DFT results

Y₂AgCd (P4/mmm, no. 123), +3.6% biaxial strain in (001), no Poisson relaxation
functional: HSE06
calculated band-gap energy: 0.00 eV

ZrCr₂ (Cmcm, no. 63)
functional: r2SCAN
magnetization M: 0.03 μB/atom

FeSi-type RuSi
functional: HSE06 with spin–orbit coupling
thermopower S (undoped, T = 600 K): 15 μV K⁻¹
thermopower S (undoped, T = 900 K): 9 μV K⁻¹

W₃PN₂ (R32, no. 155)
functional: PBEsol
density of states N(E) averaged over approximately EF ± 0.4 eV: 0.553 states/eV per atom
modulus of rigidity (Hill average): 52.94 GPa
VRH-averaged elastic modulus E: 149.2 GPa
maximum zone-centre phonon frequency ω_max of the modelled cell: 517.2 cm-1
polycrystalline Poisson's ratio ν (Hill average): 0.409
aggregate compressional wave velocity VP: 4.889 km s⁻¹